Simulation summary

Task: estimate the r2SCAN+D3(BJ) result for cesium rubidium selenide (Cs<sub>3</sub>RbSe<sub>2</sub>) (P-4m2, tetragonal).
Answer: unit cell volume (6 atoms) 284.6 Å³

Task: estimate the r2SCAN result for ZrTiC (Pmmn).
Answer: unit cell volume 91.92 Å³, number of formula units Z 2 and volume per atom 15.32 Å³

Task: estimate the r2SCAN result for the Ta-Nb-Fe compound Ta<sub>3</sub>NbFe<sub>8</sub> (R3m, rhombohedral).
Answer: unit cell volume (hexagonal axes, 36 atoms) 485.3 Å³ and volume per atom 13.48 Å³

Q: What does r2SCAN+rVV10 give for strontium zirconium bromide (SrZrBr<sub>6</sub>) (C2/m, monoclinic)?
A: The unit cell volume (Z = 2) is 541.0 Å³.

Q: What does r2SCAN+rVV10 give for cadmium hafnium fluoride (Cd<sub>2</sub>HfF<sub>8</sub>) (I-42m, tetragonal)?
A: The unit cell volume is 289.7 Å³ and the number of atoms in the cell is 22.

Q: What does r2SCAN give for Ba7ZnTa32O88 (P312)?
A: The unit cell volume is 1704 Å³, the number of atoms in the cell is 128 and the volume per atom is 13.31 Å³.

Q: What does PET-MAD-S 1.6+D3(BJ) (machine-learned potential) give for WSSe (P-3m1)?
A: The unit cell volume (6 atoms) is 116.0 Å³.

Task: estimate the r2SCAN+SOC result for elemental tantalum (Cccm, orthorhombic).
Answer: unit cell volume 221.1 Å³ and number of atoms in the cell 12

Q: What does PBEsol give for Pt2Sn5 (R-3m)?
A: The unit cell volume (hexagonal axes) is 492.3 Å³ and the number of formula units Z is 3.

Q: What does r2SCAN give for niobium manganese zinc silicide (Nb<sub>3</sub>Mn<sub>3</sub>ZnSi<sub>2</sub>) (P-62c, hexagonal)?
A: The unit cell volume (Z = 2) is 267.5 Å³.

Q: What does PBEsol give for barium indium oxide (Ba<sub>3</sub>In<sub>2</sub>O<sub>6</sub>) (I4/mmm, tetragonal)?
A: The unit cell volume (Z = 2) is 375.3 Å³.

Q: What does PBEsol give for B<sub>2</sub>SbP (P-4m2, tetragonal)?
A: The unit cell volume is 57.95 Å³ and the number of atoms in the cell is 4.

Task: estimate the r2SCAN+rVV10 result for Sc<sub>4</sub>Te<sub>5</sub>Se (C2/m, monoclinic).
Answer: unit cell volume 569.2 Å³ and number of atoms in the cell 20

Task: estimate the r2SCAN result for Ti2Fe3Si (P63/mmc).
Answer: unit cell volume (12 atoms) 154.9 Å³

Q: What does r2SCAN give for SrMgZn2Ge2 (P-3m1)?
A: The unit cell volume is 124.7 Å³ and the number of formula units Z is 1.

Task: estimate the PBEsol result for the Zr-Pt-Al compound ZrPtAl (P-62m, hexagonal).
Answer: unit cell volume (Z = 3) 157.0 Å³ and volume per atom 17.44 Å³

Q: What does HSE06 give for Sr<sub>4</sub>SeS<sub>3</sub> (Pm-3m, cubic)?
A: The unit cell volume (8 atoms) is 227.3 Å³.

Task: estimate the PBEsol result for Y3Ir2Cu (P4/mmm).
Answer: unit cell volume 118.2 Å³ and number of atoms in the cell 6

Task: estimate the r2SCAN result for magnesium zinc phosphide (Mg<sub>2</sub>ZnP<sub>2</sub>) (Pbcn, orthorhombic).
Answer: unit cell volume 383.6 Å³ and number of atoms in the cell 20

Q: What does r2SCAN+rVV10 give for AgAl5S8 (F-43m)?
A: The unit cell volume (56 atoms) is 1028 Å³.

Q: What does PBEsol+D3(BJ) give for K<sub>2</sub>SiAs<sub>2</sub> (Ibam, orthorhombic)?
A: The unit cell volume is 546.1 Å³ and the number of atoms in the cell is 20.

Q: What does HSEsol give for Mg2TaN3 (Cmc21)?
A: The unit cell volume (Z = 4) is 310.6 Å³ and the volume per atom is 12.94 Å³.

Q: What does HSE06 give for KGdCuWO<sub>6</sub> (P1, triclinic)?
A: The unit cell volume (20 atoms) is 247.6 Å³.

Q: What does LDA give for Ge2 Sn1 Te2 Ti1 (No. 99)?
A: The unit cell volume (6 atoms) is 129.8 Å³.

Task: estimate the r2SCAN result for Zr2Mn3Si (P63/mmc).
Answer: unit cell volume (12 atoms) 195.0 Å³

Task: estimate the HSE06 result for AlSiCN (R3m, rhombohedral).
Answer: unit cell volume (hexagonal axes) 124.3 Å³, number of formula units Z 3 and volume per atom 10.36 Å³

Q: What does PBEsol give for lead zirconium titanium oxide (Pb<sub>3</sub>Zr<sub>2</sub>TiO<sub>9</sub>) (P3m1, trigonal)?
A: The unit cell volume is 205.8 Å³, the number of atoms in the cell is 15 and the volume per atom is 13.72 Å³.

Q: What does PET-MAD-S 1.6 (machine-learned potential) give for MgTe (F-43m)?
A: The unit cell volume is 269.8 Å³, the number of formula units Z is 4 and the volume per atom is 33.73 Å³.

Q: What does rev-vdW-DF2 give for molybdenum tungsten sulfide (MoWS<sub>4</sub>) (P-6m2, hexagonal)?
A: The unit cell volume is 107.5 Å³ and the number of atoms in the cell is 6.

Q: What does HSE06 give for K<sub>6</sub>H<sub>4</sub>IBr (C2/m, monoclinic)?
A: The unit cell volume is 699.4 Å³, the number of atoms in the cell is 24 and the volume per atom is 29.14 Å³.

Q: What does r2SCAN give for silver palladium fluoride (AgPdF<sub>5</sub>) (Immm, orthorhombic)?
A: The unit cell volume (14 atoms) is 210.8 Å³.

Task: estimate the r2SCAN+rVV10 result for barium calcium bismuth sulfide (Ba<sub>2</sub>Ca<sub>2</sub>Bi<sub>2</sub>S) (I4/mmm, tetragonal).
Answer: unit cell volume 503.3 Å³, number of formula units Z 2 and volume per atom 35.95 Å³